## LiVPt6 (space group P4/mmm)
DFT-r2SCAN results
V 3d PDOS at E$_F$ (states/eV/V atom): 1.35
Pt 5d PDOS at E$_F$ (states/eV/Pt atom): 0.81

## rhombohedral Zr$_2$Ti$_2$CN$_3$ (space group R3m, no. 160)
PET-OMat-S (machine-learned potential) results
remark: without LO-TO splitting
highest optical phonon frequency at Γ: 625 cm-1

## tetragonal ordered AlSb$_{0.5}$As$_{0.5}$ (space group P$\bar{4}$m2, no. 115)
r²SCAN+rVV10 results
aluminum phonon band centre: 289 cm-1
antimony phonon band centre: 127 cm-1
arsenic phonon band centre: 166 cm-1

## monoclinic C$_{10}$H$_{18}$O$_6$Zn (space group P2$_1$/c, no. 14)
r²SCAN+rVV10 shifted to the HSE06 gap results
long-wavelength limit of the optical refractive index n$_∞$: 1.67
ion-clamped dielectric constant: 2.79
refractive index n (λ = 589 nm): 1.71
double refraction at long wavelengths: 0.044
refractive-index anisotropy at 589 nm: 0.063
Abbe no.: 24

## tetragonal AuSn$_3$ (space group I$\bar{4}$2m, no. 121)
DFT-r2SCAN results
DOS at E$_F$ with SOC: 0.41 per eV per atom

## tetragonal Mn$_2$CoPd (space group P4/mmm, no. 123)
r²SCAN with spin–orbit coupling results
orbital moment per Co atom (M ∥ c): 0.038 Bohr magnetons

## rhombohedral CaFe$_2$Sb$_2$(PO$_4$)$_6$ (space group R$\bar{3}$, no. 148)
r²SCAN+U results
energy above the ground-state hull: 0.0 meV/atom
density ρ: 3.61 g/cm³
formation enthalpy with spin-orbit coupling: -2.320 eV atom⁻¹

## tetragonal ordered Zr$_{0.2}$Ti$_{0.8}$N (space group I4/m, no. 87), carbon atom occupying a nitrogen lattice site (next to 5 Ti and 1 Zr), substituted fraction x = 1/15
MACE-MPA-0 (machine-learned potential) results
energy of substitution: 1.35 eV